* K2OsF6 in P-3m1: r2SCAN meta-GGA unit cell volume (9 atoms) 132.6 Å³
* Ag1 Ta2 in P-1, no. 2: GGA-PBEsol (remark: doubtful: it relaxed to a cell whose proportions differ from the given one's by over 8%) unit cell volume 105.1 Å³, number of formula units Z 2, volume per atom 17.51 Å³